Calculated properties

C₈H₁₀Mn₃N₈O₁₀ (P2₁/c, #14) / r²SCAN+rVV10 shifted to the HSE06 gap / long-wavelength refractive index: 1.73 / optical dielectric constant: 3.00 / refractive index at a wavelength of 589 nm: 1.77 / long-wavelength birefringence: 0.305 / birefringence (λ = 589 nm): 0.335 / Abbe no.: 24
RbAuS (rubidium gold sulfide) (Cmcm, #63) / r²SCAN and r²SCAN+rVV10 / ε(0): 7.4
BaMn₂Ti₂O₇ (barium manganese titanium oxide) (Imm2, #44) / r²SCAN+U / 5p orbital population per Ba atom (occupied states): 5.9 / mean energy of the filled barium 5p states measured from the valence band edge: -11.67 eV / 3d orbital population per Mn atom (occupied states): 5.2 / mean energy of the filled manganese 3d states measured from the valence band edge: -2.65 eV / 3d orbital population per Ti atom (occupied states): 2.0 / mean energy of the filled titanium 3d states measured from the valence band edge: -4.21 eV
Mn-Pd-Sn compound Mn₃Pd₅Sn₂ (R3̄m, #166) / r²SCAN + spin-orbit coupling / magnetocrystalline anisotropy constant: -0.062 MJ/m³ / magnetic anisotropy energy (MAE): -0.021 meV per magnetic atom / spin magnetization μ₀M: 0.63 T
amorphous Hf84Mg16 oxynitride with 49% N / r²SCAN+rVV10 (remark: a learned potential made the glass) / mass per unit volume: 9.33 g/cc
ScIr2O6 (P-31m) / hybrid DFT (HSE06) / size of the largest magnetic moment inside any iridium atomic sphere: 0.69 Bohr magnetons / size of the largest magnetic moment inside any oxygen atomic sphere: 0.16 Bohr magnetons
KNaLiSb (potassium sodium lithium antimonide) (R3m, #160) / TASK / theoretical band-gap energy: 1.92 eV
Hf-Ru-Rh compound Hf₆Ru₅Rh (Immm, #71) / DFT (r2SCAN) / 5d orbital population per Hf atom (occupied states): 2.8 / mean energy of the filled hafnium 5d states measured from the Fermi level: -3.32 eV / 4d orbital population per Ru atom (occupied states): 7.4 / mean energy of the filled ruthenium 4d states measured from the Fermi level: -3.10 eV / 4d orbital population per Rh atom (occupied states): 8.3 / mean energy of the filled rhodium 4d states measured from the Fermi level: -3.66 eV
ordered Mg₀.₇₅Cd₀.₂₅Se (P4̄m2, #115) / SG4 / lowest q = 0 optical phonon frequency ν_opt (minus sign if imaginary): 43.62 cm⁻¹
Ca12Ni6Ga (Im-3) / DFT (r2SCAN) / interstitial electron count per f.u.: 0.87
SrPd₃Sb (strontium palladium antimonide) (Imma, #74) / DFT (r2SCAN) / g(EF): 0.37 per eV per atom
IrSbSe (Pca2₁, #29) / HSE06 + spin-orbit coupling / a-axis electrical conductivity per relaxation time σ/τ of the undoped material at 900 K: 0.00068 ×10¹⁸ per Ω m s / σbb/τ at zero doping and T = 900 K: 0.00070 ×10¹⁸ per Ω m s / σc/τ (undoped, 900 K): 0.00065 ×10¹⁸ per Ω m s
Ba8SbP4 (C2/m) / r²SCAN+rVV10 / 5p orbital population per Ba atom (occupied states): 6.0 / mean energy of the filled barium 5p states measured from the Fermi level: -13.79 eV / 5s orbital population per Sb atom (occupied states): 1.8 / mean energy of the filled antimony 5s states measured from the Fermi level: -8.07 eV / 5p orbital population per Sb atom (occupied states): 4.9 / mean energy of the filled antimony 5p states measured from the Fermi level: -1.21 eV
ordered SrLaAgSe₀.₅S₂.₅ (Cm, #8) / DFT (PBEsol) (remark: doubtful) / direction-averaged optical dielectric constant: 7.181 / polarization-averaged long-wavelength refractive index: 2.680
scheelite-type potassium pertechnetate (I4₁/a, #88) / DFT (r2SCAN) / mh (∥ ab): 6.9 m_e / c-axis hole effective mass: 10 m_e
Pt-Au compound Pt₅Au (P4/mmm, #123), Al substituting for Pt (Al_Pt) (site 3 of 3), substitution level 1/20 / PET-OMat-S (machine-learned potential) / substitution energy: -2.77 eV
Ba₃P₃N₇ (P2/c, #13) / DFT (r2SCAN) / convex hull distance ΔE_hull: 0.0 meV atom⁻¹ / cohesive energy: 4.98 eV atom⁻¹ / theoretical density: 5.11 g/cc
KLi₄AlO₄ (potassium lithium aluminum oxide) (P2₁/c, #14) / DFT (r2SCAN) / convex hull distance ΔE_hull: 3 meV atom⁻¹ / cohesive energy: 4.53 eV atom⁻¹ / theoretical density: 2.40 g/cc
Cu₃Pt₂Ta₂O₁₂ (copper platinum tantalum oxide) (Pn3̄, #201) / r²SCAN+U (remark: the magnetic order is undecided) / maximum local magnetic moment: 0.67 Bohr magnetons / saturation magnetization: 0.17 T / magnetic energy difference ΔE = E_other − EFM (lowest-energy other order): 0.0 meV per magnetic atom
Fe₂Ga₂S₅ (iron gallium sulfide) (P3̄m1, #164) / r²SCAN+rVV10 / maximum sphere-projected spin moment: 3.35 Bohr magnetons
CrSiSe₃ (R3̄, #148) / r²SCAN+rVV10 / vibrational Helmholtz free energy at 50 K: 39 meV atom⁻¹ / vibrational Helmholtz free energy at 100 K: 36 meV atom⁻¹ / vibrational Helmholtz free energy at 200 K: 19 meV atom⁻¹ / vibrational Helmholtz free energy at 298 K: -7 meV atom⁻¹ / vibrational Helmholtz free energy at 600 K: -130 meV atom⁻¹ / vibrational Helmholtz free energy at 1000 K: -351 meV atom⁻¹
NaCl (100) [Fm3̄m]/Al₄C₃ (0001) [R3̄m] / r²SCAN+rVV10 with HSE06 band edges / hole barrier from NaCl into Al₄C₃: -3.29 eV / electron barrier from Al₄C₃ into NaCl: 1.25 eV
tetragonal barium tungstate / r²SCAN for the defects, against the other code's G0W0 band edges / p-type doping limit above the G0W0 VBM: 1.95 eV / n-type doping limit below the G0W0 CBM: 1.34 eV
C₈H₁₈Cd₂Cl₄N₂O₆ (P2₁/c, #14) / r²SCAN+rVV10 shifted to the HSE06 gap / long-wavelength refractive index: 1.67 / optical dielectric constant: 2.80 / refractive index at a wavelength of 589 nm: 1.69 / long-wavelength birefringence: 0.061 / birefringence (λ = 589 nm): 0.064 / Abbe no.: 50
YScFe4 (F-43m) / DFT (r2SCAN) / EFG Vzz (Y): 0.00 ×10²¹ V/m² / EFG Vzz (Sc): 0.00 ×10²¹ V/m² / EFG Vzz (Fe): -5.42 ×10²¹ V/m² / electric field gradient asymmetry η at the iron nucleus: 0.00
Ge3Mo2O12 (P21/c) / hybrid DFT (HSE06) / theoretical band-gap energy: 2.41 eV
ZrMoN (P4/nmm), -1% uniaxial strain along [110] / DFT (r2SCAN) / V/N: 13.4 Å³/atom
ScAlB₄ (scandium aluminum boride) (Pbam, #55) / DFT (r2SCAN) / NN B–B separation: 1.67 Å / dNN(Al–B): 2.22 Å / dNN(Sc–B): 2.52 Å
Pd-Pt-Cu compound Pd₂PtCu (Cmmm, #65) / Eliashberg theory (on r²SCAN's linear response, with PBEsol's spin-orbit correction) / γ (r2SCAN, with SOC correction if any): 11.07 mJ/(mol K²) / anisotropic Eliashberg Tc (r2SCAN, with any spin-orbit correction): 0.0 K / electron-phonon mass enhancement parameter λ at the r2SCAN level, after any spin-orbit coupling correction: 0.27 / isotropic Eliashberg Tc (r2SCAN, SOC-corrected where applicable): 0.0 K / λ⟨ω²⟩: 67.8 meV² / Allen-Dynes logarithmic average frequency ωln (r2SCAN, any SOC correction included): 13.8 meV
Ti-Mo-Nb-Ir compound TiMoNbIr (F4̄3m, #216), lattice parameters set to TiTaNbIr values / hybrid DFT (HSE06) / average DOS within approximately ±0.2 eV of the Fermi level: 0.376 states/eV per atom / average vF: 2.767 10⁵ m/s
CoInNi4 (Pm) / DFT (PBEsol) / magnetization M: 0.52 μB per atom
high-temperature Ru₂Ge₃ / GW (G0W0 from r²SCAN) / QP renormalization factor Z_VBM: 0.79 / quasiparticle weight at the conduction band minimum: 0.74